Simulation summary

Within PBE+D3(BJ), a 2D sheet of ZrTiSe4 (space group P2/m, monoclinic) (3 layers) is found to have a cleavage energy of 0.53 J/m².
copper dialuminide (space group Cmcm, orthorhombic) was studied in DFT (PBEsol), where its density of states within about 0.2 eV of the Fermi level equals 0.342 states/eV per atom.
Within DFT (r2SCAN), Eu2H3S3Cl (space group Pm, monoclinic) is found to have a volume of 21.2 Å³ per atom.
Cu2O with 10^17.5 sodium dopant atoms per cubic centimetre, synthesized at 575 °C with the anion share set to 1 was studied in HSE06 defect energies in mass-action equilibrium, where its log10 of the holes per cm³ equals 17.13.
Within DFT (r2SCAN), Pb3O2Se (space group Cm, monoclinic) is found to have a volume of 27.6 Å³ per atom.
Within r2SCAN+rVV10, NaCaLaN2 (space group P3m1, trigonal) is found to have a net moment of 0.00 μB per atom.
Within PET-MAD-S 1.6 (machine-learned potential), InBN2 (space group P-4m2, tetragonal) is found to have a lowest optical phonon at the zone centre (negative if imaginary) of 243.3 cm⁻¹.
Within DFT (r2SCAN), Ti3Mo2Si3C (space group C222_1, orthorhombic) is found to have a density of 5.93 g/cm³, an energy above competing phases of 44 meV/atom, a cohesive energy of 5.93 eV/atom and a states at Fermi level of 0.59 per eV per atom.
Mn2CoNi (space group Imm2, orthorhombic) was studied in DFT (r2SCAN), where its volume equals 12.1 Å³ per atom.
Cs2TcBr6 (space group Fm-3m, cubic) was studied in DFT (r2SCAN), where its net moment equals 0.00 μB per atom.
Within DFT (r2SCAN), PdAlO2 (space group R-3m, rhombohedral) is found to have a net moment of 0.00 μB per atom.
Ga2ScN3 (space group P6_3mc, hexagonal) was studied in hybrid DFT (HSE06), where its computed band gap equals 3.21 eV.
Sc2InGaN4 (space group Cmmm) was studied in hybrid DFT (HSE06), where its computed band gap equals 1.54 eV.
Within PET-OMAD-S (machine-learned potential), Al2PAs (space group P-4m2, tetragonal) is found to have a shear modulus (Hill average) of 38.52 GPa, a Young's modulus (Hill average) of 98.88 GPa, an elastic constant C11 of 137.0 GPa, an elastic constant C12 of 33.91 GPa, an elastic constant C13 of 58.68 GPa and an elastic constant C33 of 108.2 GPa.
Within r2SCAN+rVV10, BaZr(AsO4)2 (space group C2/m) is found to have a computed band gap of 4.50 eV.
Within MACE-MPA-0 (machine-learned potential), chlorargyrite (silver(I) chloride) is found to have an energy of formation of -0.53 eV per atom. Experiment gives AgCl (Fm-3m) a formation enthalpy of -127 kJ/mol (298.15 K).